Q: What does DFT-PBEsol give for WAg (space group Cmme)?
A: The unit cell volume (Z = 4) is 129.1 Å³ and the volume per atom is 16.14 Å³.

Task: estimate the HSE03 result for Nb3MoCN2 (space group Immm).
Answer: unit-cell volume 162.1 Å³ and number of atoms in the cell 14

Task: estimate the DFT-PBE result for KSbSe2 (space group P2/c).
Answer: conventional cell volume (Z = 4) 553.9 Å³

Task: estimate the PET-MAD-S 1.6+D3(BJ) (machine-learned potential) result for zinc-blende aluminium arsenide (space group F-43m, cubic).
Answer: unit cell volume (Z = 4) 180.7 Å³

Q: What does PET-OMat-S (machine-learned potential) give for CoAgAl5 (space group R3m, rhombohedral)?
A: The cell volume (hexagonal axes, 21 atoms) is 323.4 Å³.

Q: What does DFT-PBEsol give for ZnAu2GeS2Se2 (space group C2, monoclinic)?
A: The unit cell volume (Z = 2) is 361.5 Å³.

Q: What does DFT-PBEsol give for Na3LuCl6 (space group R3, rhombohedral)?
A: The cell volume V (hexagonal axes) is 760.1 Å³, the number of formula units Z is 3 and the volume per atom is 25.34 Å³.

Task: estimate the DFT-PBEsol result for Cs2RuBr6 (space group Fm-3m, cubic).
Answer: unit cell volume (Z = 4) 1167 Å³

Task: estimate the DFT-r2SCAN result for Ca2SnGeTe4 (space group Cm).
Answer: volume of the conventional unit cell 515.5 Å³ and number of formula units Z 2

Q: What does PET-OMat-S (machine-learned potential) give for Cs2NaGaBr6 (space group Fm-3m)?
A: The conventional cell volume (40 atoms) is 1386 Å³.

Q: What does MACE-MPA-0 (machine-learned potential) give for CaSnZnCdO4 (space group Pm, monoclinic)?
A: The volume of the conventional unit cell (Z = 1) is 133.1 Å³.

Task: estimate the MACE-MPA-0 (machine-learned potential) result for NiCoSi2 (space group P21).
Answer: cell volume V 87.36 Å³ and number of atoms in the cell 8

Task: estimate the DFT-HSE06 result for CsKPdGe2 (space group P-6m2, hexagonal).
Answer: conventional cell volume (5 atoms) 217.6 Å³

Q: What does DFT (LDA) give for ReNi5 (space group P-62m, hexagonal)?
A: The unit cell volume (Z = 1) is 64.08 Å³ and the volume per atom is 10.68 Å³.

Task: estimate the DFT-PBEsol result for Ti3Co2RuSi3 (space group Amm2).
Answer: conventional cell volume (Z = 2) 234.8 Å³ and volume per atom 13.05 Å³

Q: What does DFT-r2SCAN give for Zr9Re4P (space group P63/mmc)?
A: The unit cell volume is 557.5 Å³ and the number of atoms in the cell is 28.

Task: estimate the PBE+U result for ErGdV2Mn2 (space group C2/m, monoclinic).
Answer: volume of the unit cell 437.8 Å³, number of formula units Z 4 and volume per atom 18.24 Å³

Q: What does DFT-PBEsol give for LuScO2S (space group P4mm, tetragonal)?
A: The unit cell volume (5 atoms) is 81.21 Å³.

Q: What does DFT-PBE give for AuRuV2O7 (space group C2, monoclinic)?
A: The unit cell volume is 290.3 Å³ and the number of formula units Z is 2.

Task: estimate the r2SCAN+rVV10 result for Sc2GeS5 (space group Imm2, orthorhombic).
Answer: conventional cell volume (Z = 2) 342.9 Å³

Q: What does DFT-r2SCAN give for Li2TlAsBr6 (space group R-3, rhombohedral)?
A: The conventional cell volume (hexagonal axes) is 932.2 Å³ and the number of atoms in the cell is 30.

Task: estimate the HSEsol result for Sc2TaC2 (space group C2/c, monoclinic).
Answer: cell volume V 283.6 Å³ and number of atoms in the cell 20

Task: estimate the DFT-r2SCAN result for CuO (space group Fm-3m).
Answer: unit cell volume (Z = 4) 73.69 Å³

Q: What does DFT-PBE give for Rb2PtGe2 (space group P-3m1)?
A: The unit cell volume (Z = 1) is 218.3 Å³.

Q: What does r2SCAN+rVV10 give for Rb2Co3Se4 (space group Fmmm, orthorhombic)?
A: The unit-cell volume is 852.8 Å³ and the number of atoms in the cell is 36.

Task: estimate the DFT-r2SCAN result for CaTiTeO6 (space group P312).
Answer: cell volume V 115.5 Å³, number of formula units Z 1 and volume per atom 12.83 Å³

Task: estimate the DFT-r2SCAN result for Ba2SrNbO5(OH) (space group Cm).
Answer: conventional cell volume (22 atoms) 335.5 Å³

Q: What does DFT-r2SCAN give for Ti3Ag3Co2 (space group R-3m) (remark: doubtful: a missing or small moment may come from starting with too little spin, or none)?
A: The cell volume (hexagonal axes, 24 atoms) is 359.7 Å³.

Task: estimate the AM05 result for Rh5Ni (space group P4/mmm, tetragonal).
Answer: cell volume V 77.61 Å³ and number of formula units Z 1

Q: What does PET-MAD-S 1.6 (machine-learned potential) give for Cd5Se2Te3 (space group R3m, rhombohedral)?
A: The conventional cell volume (hexagonal axes) is 977.9 Å³ and the number of formula units Z is 3.

Task: estimate the PET-OMat-S (machine-learned potential) result for Nb3Se (space group Pm-3n).
Answer: cell volume V (8 atoms) 139.8 Å³

Q: What does DFT-PBEsol give for In7P3AsSb3 (space group Imm2, orthorhombic)?
A: The unit cell volume is 663.2 Å³ and the number of atoms in the cell is 28.